Calculated properties

Calculations on Pd₃Au₃Te₈ in #166 with r2SCAN+rVV10 yield a wavelength of the reflectance dip of 620 nm and a R at the reflectance dip of 48 %.

Calculations on ordered Mg₀.₅Cd₀.₅SiAs₂ in #82 with DFT (r2SCAN) yield a mh (∥ ab) of 0.55 m_e and a mh* along c of 0.31 m_e.

Calculations on NbV₂ in #227 with DFT (r2SCAN) yield a ΔHf of 0.0 eV atom⁻¹.

Calculations on Hf2TiS5Se in Cm (+1.5% uniaxial strain along [100]) with r2SCAN+D3(BJ) yield an a of 13.44 Å, a unit-cell parameter b of 3.581 Å, a c lattice constant of 8.567 Å, a density of 5.402 g/cm³, an average nearest-neighbor distance ⟨dNN⟩ of 2.495 Å and a distance from selenium to the closest atom in its first coordination shell of 2.581 Å.

Calculations on ScNi₄Ge in #65 with DFT (r2SCAN) yield a rigidity modulus of 78 GPa and a Young's modulus (Y) of 203 GPa.

With DFT-PBEsol, we obtain for TiWC₂ in #160 a ΔHf of -0.6 eV atom⁻¹.

Calculations on alpha-titanium (uniaxial strain ε = +1% along [112̄0]) with DFT-PBEsol yield an electronic DOS in a window of about ±0.2 eV centered on the Fermi energy of 1.137 states/eV per atom, a Fermi-surface average of vF of 2.678 10⁵ m/s, a strain energy Es of 0.816 meV/atom and a uniaxial stress (tension positive) of 1.317 GPa.

Calculations on Li2Sn(OH)6 in P21/c with DFT (r2SCAN) yield a mh* (8° from c) of 5.3 m_e, an effective mass of holes at 8° to the bc-plane normal of 7.8 m_e and a b-axis hole effective mass of 12 m_e.

With r2SCAN+rVV10, we obtain for amorphous As32Sb31Te37 (remark: a learned potential made the glass) a vibrational specific heat (harmonic, T = 500 K) of 0.226 J/(g K) and a vibrational specific heat (harmonic, T = 600 K) of 0.227 J/(g K).

Calculations on Hf₃V₃C₅N in #123 with r2SCAN+D3(BJ) yield a V/N of 11 A^3/atom.

Calculations on Hf₂NiCu₃ in #99 with DFT (r2SCAN) yield a net magnetic moment μ of 0.0 Bohr magnetons per atom.

Calculations on Cu₂ZnGaTe₄ in #82 (+1% strain along [100], no Poisson relaxation) with DFT (r2SCAN) yield an average nearest-neighbor distance ⟨dNN⟩ of 2.582 Å, a distance from zinc to the closest atom in its first coordination shell of 2.643 Å and a largest Zn–ligand distance in the first coordination shell of 2.645 Å.

Calculations on the (101̄0) YZrP₂ surface in #166 (t_film = 7.7 Å) with PET-OMat-S (machine-learned potential) yield an E_surf of 1.7 J/m2.

Calculations on KTb(C₂O₄)(SO₄)·H₂O in #14 with r2SCAN+rVV10 yield a DOS effective mass md* of the conduction band of 4.4 m_e, an electron effective density of states (Nc) at 300 K of 2.4e+20 cm^-3, a gap to the next-higher conduction band of 0.00 eV, a mh* of 20 m_e, a valence-band density-of-states effective mass of 14 m_e and an effective density of states in the valence band at 300 K of 1.3e+21 cm^-3.

Calculations on Ni₇GeSb₂P₂ in #139 with hybrid DFT (HSE06) yield a calculated Eg^SOC of 0.00 eV.

Calculations on Pd2PtZn in P4/mmm with DFT (r2SCAN) yield a N(EF) including spin-orbit coupling of 1.00 per eV per atom.

Experiment gives SnSe (Pnma) a formation enthalpy of -88.7 kJ/mol (298.15 K). With hybrid DFT (HSE06), we obtain for SnSe in P63/mmc (remark: doubtful: it includes the strain energy of another functional's geometry) a ΔHf of -0.3 eV atom⁻¹.

Calculations on TaVNi in Amm2 with DFT (r2SCAN) yield a ħω_p of 2.01 eV, a √⟨v_F²⟩ of 1.64 ×10⁵ m/s, a ρ·λ of 21.2 ×10⁻¹⁶ Ω m², a lowest Drude plasma frequency of 1.73 eV, a highest plasma frequency ωp in any direction of 2.33 eV and a ρλ along the most favorable axis of 17.0 ×10⁻¹⁶ Ω m².

With DFT (r2SCAN), we obtain for La₃IrPt in #12 a first-neighbor distance r(La–Ir) of 2.83 Å and a first-neighbor distance r(La–Pt) of 2.92 Å.

With hybrid DFT (HSE06), we obtain for Ba₂CuZnO₄ in #123 a max abs(m) in Cu atomic spheres of 0.66 μB.

With DFT (r2SCAN), we obtain for K₂H₄CoS₂O₁₀ in #2 a ΔHf of -1.6 eV atom⁻¹.

Calculations on Mg₂In₂La₂PtLi in #1 with BEEF-vdW yield an electronic DOS in a window of about ±0.4 eV centered on the Fermi energy of 0.623 states/eV per atom.

With r2SCAN+rVV10 and r2SCAN, we obtain for tellurium disulfide in #5 a Fröhlich coupling constant α for electrons of 0.395, a binding energy of the electron polaron of 9.0 meV, a conduction-band polaron mass of 0.82 m_e, a Frohlich coupling strength for holes of 0.365, a polaron binding energy for holes of 8.4 meV and a hole effective mass including the polaron correction of 0.50 m_e.

Calculations on single-layer GaS on an Os(101̄0) electrode with r2SCAN+rVV10 (remark: the sheet didn't stay whole) yield an unrelaxed work of adhesion of 1.69 J/m2, an interlayer distance of 2.12 Å, a WF of the contact of 5.13 eV and a vacuum level with the sheet relative to that without it of -0.619 eV.

With r2SCAN+rVV10, we obtain for P63/mmc AuSn(10-11) on Im-3m Nb(100) a separation work of 3.42 J/m2 and a d_min (film–substrate) of 2.75 Å.

Calculations on non-crystalline Hf-Al-Si-O (cation ratio Hf:Al:Si = 36:33:31) with r2SCAN+rVV10 (remark: a learned potential made the glass) yield a density of 5.18 g/cm³.

With r2SCAN shifted to the HSE06 gap, we obtain for mercury hydroxyfluoride in #19 a refractive index extrapolated to infinite wavelength of 1.82, an ε∞ of 3.30, a real part of the complex refractive index at 589 nm of 1.86, an optical anisotropy Δn in the long-wavelength limit of 0.122, a Δn at 589 nm of 0.127 and an Abbe number of 25.

With DFT (r2SCAN), we obtain for PbGeSi₃ in #12 (with the lattice vectors of SnGeSi₃) (remark: doubtful: the gap is so narrow that the bands may be crossed or inverted) a calculated minimum direct energy gap of 0.365 eV.

With DFT (r2SCAN), we obtain for Y4O(NO3)(OH)9 in P21 an elastic constant C44 of 33.9 GPa, an elastic constant C55 of 37.8 GPa, an elastic constant C66 of 37.2 GPa, an elastic constant C15 of 0.7 GPa, an elastic constant C25 of 2.0 GPa and an elastic constant C35 of 3.1 GPa.

Calculations on a tetragonal Hf₃Ge(110)/cubic GaP(110) stack with r2SCAN+rVV10 yield a d_min (film–substrate) of 2.47 Å and an interfacial dipole energy of -0.82 eV.

Calculations on Gd3Zn11 in Immm with DFT (r2SCAN) yield a reflectivity (450 nm) of 56 %, a reflectivity (550 nm) of 59 %, a reflectivity (633 nm) of 60 % and a reflectivity (650 nm) of 60 %.

Calculations on LaIrP in #109 with DFT (r2SCAN) yield an optical dielectric constant (real part, 633 nm) of 7.9 and an ε″(633 nm) of 16.